DFT results

C₂GeSnV₄ [No. 187]; r2SCAN; V_zz(Sn) -26.3 ×10²¹ V/m²; electric field gradient asymmetry η at the tin nucleus 0.00; V_zz(Ge) -17.1 ×10²¹ V/m²; electric field gradient asymmetry η at the germanium nucleus 0.00; absolute value of the nuclear quadrupole coupling constant of germanium 81.3 MHz; highest NQR transition frequency for Ge 13.5 MHz
Na₂PuS₄Sn [No. 10]; r2SCAN; V_zz(Sn) 1.43 ×10²¹ V/m²; electric field gradient asymmetry η at the tin nucleus 0.26
Li2BaCl4 [I-42d]; r²SCAN+rVV10; V_zz(Li) -0.087 ×10²¹ V/m²; electric field gradient asymmetry η at the lithium nucleus 0.05; absolute value of the nuclear quadrupole coupling constant of lithium 0.084 MHz; highest NQR transition frequency for Li 0.042 MHz; V_zz(Ba) 5.40 ×10²¹ V/m²; electric field gradient asymmetry η at the barium nucleus 0.00
Ca₂In₂O₅ [No. 46]; r2SCAN; V_zz(Ca) -3.95 ×10²¹ V/m²; electric field gradient asymmetry η at the calcium nucleus 0.83; absolute value of the nuclear quadrupole coupling constant of calcium 3.90 MHz; highest NQR transition frequency for Ca 0.774 MHz
Au₆GeMg [No. 139]; r2SCAN; V_zz(Mg) -0.84 ×10²¹ V/m²; electric field gradient asymmetry η at the magnesium nucleus 0.00; absolute value of the nuclear quadrupole coupling constant of magnesium 4.07 MHz; highest NQR transition frequency for Mg 1.22 MHz; V_zz(Ge) -3.26 ×10²¹ V/m²; electric field gradient asymmetry η at the germanium nucleus 0.00
YBiWO6 [P-31c]; r2SCAN; V_zz(W) 7.07 ×10²¹ V/m²; electric field gradient asymmetry η at the tungsten nucleus 0.00; V_zz(O) 3.83 ×10²¹ V/m²; electric field gradient asymmetry η at the oxygen nucleus 0.36; absolute value of the nuclear quadrupole coupling constant of oxygen 2.37 MHz; highest NQR transition frequency for O 0.693 MHz
Cl₆InPaTl [No. 163]; r²SCAN+rVV10; V_zz(Cl) -3.44 ×10²¹ V/m²; electric field gradient asymmetry η at the chlorine nucleus 0.63; absolute value of the nuclear quadrupole coupling constant of chlorine 6.80 MHz; highest NQR transition frequency for Cl 3.62 MHz
Al₃Au₄CuSr₂ [No. 115]; r2SCAN; V_zz(Sr) -1.21 ×10²¹ V/m²; electric field gradient asymmetry η at the strontium nucleus 0.54; absolute value of the nuclear quadrupole coupling constant of strontium 8.93 MHz; highest NQR transition frequency for Sr 1.45 MHz; V_zz(Cu) 2.55 ×10²¹ V/m²; electric field gradient asymmetry η at the copper nucleus 0.00
CoCrLa₂O₆ [No. 14]; r²SCAN+U; V_zz(La) -9.85 ×10²¹ V/m²; electric field gradient asymmetry η at the lanthanum nucleus 0.28; absolute value of the nuclear quadrupole coupling constant of lanthanum 49.1 MHz; highest NQR transition frequency for La 10.4 MHz; V_zz(Co) -2.04 ×10²¹ V/m²; electric field gradient asymmetry η at the cobalt nucleus 0.16
Al₂MgSr [No. 63]; r2SCAN; V_zz(Sr) 2.13 ×10²¹ V/m²; electric field gradient asymmetry η at the strontium nucleus 0.30; absolute value of the nuclear quadrupole coupling constant of strontium 15.7 MHz; highest NQR transition frequency for Sr 2.60 MHz; V_zz(Mg) -0.06 ×10²¹ V/m²; electric field gradient asymmetry η at the magnesium nucleus 0.79
FeIr₉Zr₂ [No. 123]; r2SCAN; V_zz(Zr) -0.55 ×10²¹ V/m²; electric field gradient asymmetry η at the zirconium nucleus 0.00; absolute value of the nuclear quadrupole coupling constant of zirconium 2.32 MHz; highest NQR transition frequency for Zr 0.696 MHz; V_zz(Fe) -0.56 ×10²¹ V/m²; electric field gradient asymmetry η at the iron nucleus 0.00
Rb3OCl [Pnma]; r²SCAN+rVV10; V_zz(O) 1.61 ×10²¹ V/m²; electric field gradient asymmetry η at the oxygen nucleus 0.15; absolute value of the nuclear quadrupole coupling constant of oxygen 0.994 MHz; highest NQR transition frequency for O 0.297 MHz; V_zz(Cl) -0.62 ×10²¹ V/m²; electric field gradient asymmetry η at the chlorine nucleus 0.93
GaIr₅Sc₂Si₂ [No. 127]; r2SCAN; V_zz(Sc) 2.56 ×10²¹ V/m²; electric field gradient asymmetry η at the scandium nucleus 0.24; absolute value of the nuclear quadrupole coupling constant of scandium 13.6 MHz; highest NQR transition frequency for Sc 2.90 MHz; V_zz(Ga) 0.70 ×10²¹ V/m²; electric field gradient asymmetry η at the gallium nucleus 0.00
Ru4AlGe3 [P4/mmm]; r2SCAN; V_zz(Al) 0.52 ×10²¹ V/m²; electric field gradient asymmetry η at the aluminum nucleus 0.00; absolute value of the nuclear quadrupole coupling constant of aluminum 1.85 MHz; highest NQR transition frequency for Al 0.554 MHz
BCu₂GaSe₄ [No. 82]; r2SCAN; V_zz(Ga) -1.14 ×10²¹ V/m²; electric field gradient asymmetry η at the gallium nucleus 0.00; absolute value of the nuclear quadrupole coupling constant of gallium 4.72 MHz; highest NQR transition frequency for Ga 2.36 MHz; V_zz(B) 0.00 ×10²¹ V/m²; V_zz(Se) -20.6 ×10²¹ V/m²
HfRhAl5 [P4/mmm]; r2SCAN; V_zz(Hf) -8.19 ×10²¹ V/m²; electric field gradient asymmetry η at the hafnium nucleus 0.00; absolute value of the nuclear quadrupole coupling constant of hafnium 668 MHz; highest NQR transition frequency for Hf 143 MHz; V_zz(Rh) 1.06 ×10²¹ V/m²; electric field gradient asymmetry η at the rhodium nucleus 0.00
MgYZn [No. 62]; r2SCAN; V_zz(Y) -2.29 ×10²¹ V/m²; electric field gradient asymmetry η at the yttrium nucleus 0.08; V_zz(Mg) 0.38 ×10²¹ V/m²; electric field gradient asymmetry η at the magnesium nucleus 0.56; absolute value of the nuclear quadrupole coupling constant of magnesium 1.84 MHz; highest NQR transition frequency for Mg 0.522 MHz
O₂Si [No. 15]; r2SCAN; V_zz(Si) 0.51 ×10²¹ V/m²; electric field gradient asymmetry η at the silicon nucleus 0.43
PdRh₅ [No. 123]; r2SCAN; V_zz(Pd) 1.98 ×10²¹ V/m²; electric field gradient asymmetry η at the palladium nucleus 0.00; absolute value of the nuclear quadrupole coupling constant of palladium 31.6 MHz; highest NQR transition frequency for Pd 9.48 MHz
Ba₂Ge₃Pt₄Sn [No. 115]; r2SCAN; V_zz(Ba) 2.80 ×10²¹ V/m²; electric field gradient asymmetry η at the barium nucleus 0.32; absolute value of the nuclear quadrupole coupling constant of barium 16.0 MHz; highest NQR transition frequency for Ba 8.12 MHz; V_zz(Sn) -14.4 ×10²¹ V/m²; electric field gradient asymmetry η at the tin nucleus 0.00
WH2Br6 [C2/c]; r²SCAN+U+rVV10; V_zz(W) -15.2 ×10²¹ V/m²; electric field gradient asymmetry η at the tungsten nucleus 0.39; V_zz(H) 1.74 ×10²¹ V/m²; electric field gradient asymmetry η at the hydrogen nucleus 0.02; absolute value of the nuclear quadrupole coupling constant of hydrogen 0.120 MHz; highest NQR transition frequency for H 0.091 MHz
C₃₂H₂₈Cl₂CuN₄O₂ [No. 2]; r²SCAN+rVV10; V_zz(Cu) -10.1 ×10²¹ V/m²; electric field gradient asymmetry η at the copper nucleus 0.06; absolute value of the nuclear quadrupole coupling constant of copper 53.7 MHz; highest NQR transition frequency for Cu 26.9 MHz; V_zz(O) -13.8 ×10²¹ V/m²; electric field gradient asymmetry η at the oxygen nucleus 0.14
LaNOSr [No. 57]; r2SCAN; V_zz(N) 1.26 ×10²¹ V/m²; electric field gradient asymmetry η at the nitrogen nucleus 0.69; absolute value of the nuclear quadrupole coupling constant of nitrogen 0.623 MHz; highest NQR transition frequency for N 0.575 MHz
Hf2ZrFe [Cmcm]; r2SCAN; V_zz(Hf) -5.69 ×10²¹ V/m²; electric field gradient asymmetry η at the hafnium nucleus 0.38; absolute value of the nuclear quadrupole coupling constant of hafnium 464 MHz; highest NQR transition frequency for Hf 97.8 MHz; V_zz(Zr) 6.84 ×10²¹ V/m²; electric field gradient asymmetry η at the zirconium nucleus 0.52
C18H10BF2N3 [P-1]; r²SCAN+rVV10; V_zz(B) -0.38 ×10²¹ V/m²; electric field gradient asymmetry η at the boron nucleus 0.08; absolute value of the nuclear quadrupole coupling constant of boron 0.377 MHz; highest NQR transition frequency for B 0.189 MHz
Cd₂K₂O₃ [No. 14]; r2SCAN; V_zz(K) 3.54 ×10²¹ V/m²; electric field gradient asymmetry η at the potassium nucleus 0.36; absolute value of the nuclear quadrupole coupling constant of potassium 5.16 MHz; highest NQR transition frequency for K 2.63 MHz; V_zz(Cd) 9.27 ×10²¹ V/m²; electric field gradient asymmetry η at the cadmium nucleus 0.47
FrCo(SO4)2 [P-1]; r²SCAN+U; V_zz(Fr) 6.11 ×10²¹ V/m²; electric field gradient asymmetry η at the francium nucleus 0.35; V_zz(Co) 17.5 ×10²¹ V/m²; electric field gradient asymmetry η at the cobalt nucleus 0.15; absolute value of the nuclear quadrupole coupling constant of cobalt 178 MHz; highest NQR transition frequency for Co 38.0 MHz
Bi₂HfZr₃ [No. 65]; r2SCAN; V_zz(Hf) -17.7 ×10²¹ V/m²; electric field gradient asymmetry η at the hafnium nucleus 0.09; absolute value of the nuclear quadrupole coupling constant of hafnium 1445 MHz; highest NQR transition frequency for Hf 309 MHz; V_zz(Bi) 21.4 ×10²¹ V/m²; electric field gradient asymmetry η at the bismuth nucleus 0.82
CuFeKO₈P₂ [No. 14]; r²SCAN+U; V_zz(K) 2.37 ×10²¹ V/m²; electric field gradient asymmetry η at the potassium nucleus 0.99; absolute value of the nuclear quadrupole coupling constant of potassium 3.46 MHz; highest NQR transition frequency for K 1.99 MHz; V_zz(Cu) -17.3 ×10²¹ V/m²; electric field gradient asymmetry η at the copper nucleus 0.73
FeNiP [No. 129]; r2SCAN; V_zz(P) -3.26 ×10²¹ V/m²; electric field gradient asymmetry η at the phosphorus nucleus 0.00
In5GaF8 [I-4]; r2SCAN; V_zz(Ga) 0.75 ×10²¹ V/m²; electric field gradient asymmetry η at the gallium nucleus 0.00; absolute value of the nuclear quadrupole coupling constant of gallium 3.11 MHz; highest NQR transition frequency for Ga 1.55 MHz
Al₂Ir₂Y [No. 129]; r2SCAN; V_zz(Y) 1.10 ×10²¹ V/m²; electric field gradient asymmetry η at the yttrium nucleus 0.00